Simulation summary

1. Mo₂W (P4/nmm, #129): PET-MAD-S 1.6 (machine-learned potential) volume of the unit cell 95.18 Å³, number of formula units Z 2
2. HfO₄Sn (Pmmm, #47): r2SCAN+D3(BJ)-ATM volume of the unit cell (12 atoms) 147.5 Å³
3. NH₄B₅O₈·4H₂O (I4̄, #82): r2SCAN+rVV10 volume of the unit cell 1374 Å³, number of atoms in the cell 120
4. Fe₂Ni₃Pt₅ (C2/m, #12): GGA-PBEsol volume of the unit cell (Z = 2) 262.0 Å³
5. Na2Li2PtO4 (C2/m): mBEEF (remark: doubtful: the cell isn't fully relaxed) volume of the unit cell (Z = 2) 198.7 Å³
6. β-N₄Si₃: non-SCC DFTB (tight binding) volume of the unit cell 146.5 Å³, number of formula units Z 2, volume per atom 10.47 Å³
7. TaN (P63/mmc): GGA-PBE volume of the unit cell (4 atoms) 43.02 Å³
8. In₂N₄ScY (P1, #1): SevenNet-l3i5 (machine-learned potential) volume of the unit cell 209.9 Å³, number of formula units Z 2
9. C₄CuN₃ (Ima2, #46): PET-OMAD-S+D3(BJ) (machine-learned potential) (remark: doubtful: it relaxed to a cell whose proportions differ from the given one's by over 8%) volume of the unit cell (Z = 4) 427.6 Å³
10. Se₂TeY₂ (C2/m, #12): HSE volume of the unit cell (20 atoms) 618.9 Å³
11. Mg₂N₄SiSn (I4̄, #82): PET-OMAD-S (machine-learned potential) volume of the unit cell 196.0 Å³, number of formula units Z 2, volume per atom 12.25 Å³
12. B1 InN: r²SCAN volume of the unit cell 100.9 Å³, number of formula units Z 4
13. Al₂Fe₃ (Fdd2, #43): r²SCAN volume of the unit cell 506.4 Å³, number of formula units Z 8
14. GeInO₆Sb (P312, #149): r²SCAN volume of the unit cell 102.0 Å³, number of formula units Z 1
15. CdN₂Zr (R3̄m, #166): r²SCAN volume of the unit cell (hexagonal axes, 12 atoms) 154.6 Å³
16. Mn₂RuSi (Pmm2, #25): r²SCAN volume of the unit cell 51.12 Å³, number of atoms in the cell 4
17. NbP₂Ta (P6̄m2, #187): r²SCAN volume of the unit cell 63.58 Å³, number of formula units Z 1
18. AsCe₃S₃ (P2₁3, #198): r²SCAN volume of the unit cell (Z = 4) 673.4 Å³
19. O₇PbTi₃ (Cm, #8): HSE volume of the unit cell (44 atoms) 509.1 Å³
20. GaPPd₅ (P4/mmm, #123): AM05 volume of the unit cell 101.1 Å³, number of formula units Z 1, volume per atom 14.44 Å³
21. ZrTe2 (R-3m): rVV10 volume of the unit cell (hexagonal axes, Z = 3) 291.5 Å³
22. As₂Cs₃KNa₂ (P3m1, #156): r2SCAN+rVV10 volume of the unit cell 299.4 Å³, number of atoms in the cell 8
23. KLiS (P4/nmm): r²SCAN volume of the unit cell 129.1 Å³, number of formula units Z 2
24. As₄Ni₄Y₃ (Immm, #71): r²SCAN volume of the unit cell (22 atoms) 375.8 Å³
25. MgMo4Al (C2/m): GGA-PBEsol volume of the unit cell (Z = 2) 190.6 Å³, volume per atom 15.88 Å³
26. AlB4N3P2 (R3m): r²SCAN volume of the unit cell (hexagonal axes) 274.0 Å³, number of formula units Z 3, volume per atom 9.132 Å³
27. ZrW2 (Fd-3m): GGA-PBEsol volume of the unit cell 434.9 Å³, number of atoms in the cell 24
28. BrNi₂Sb (P6̄m2, #187): r²SCAN (remark: doubtful: it relaxed to a cell whose proportions differ from the given one's by over 8%) volume of the unit cell 73.00 Å³, number of formula units Z 1
29. GaMg₆Sb (P6̄m2, #187): GGA-PBE volume of the unit cell (Z = 1) 174.6 Å³, volume per atom 21.83 Å³
30. CaGeP₂Se₆ (P2₁, #4): r²SCAN volume of the unit cell (Z = 2) 515.6 Å³
31. N₂VW (P6̄m2, #187): r²SCAN volume of the unit cell (4 atoms) 37.61 Å³
32. O₃₂Pd₂₃Sr₈Ta (Imm2, #44): r²SCAN volume of the unit cell (128 atoms) 1615 Å³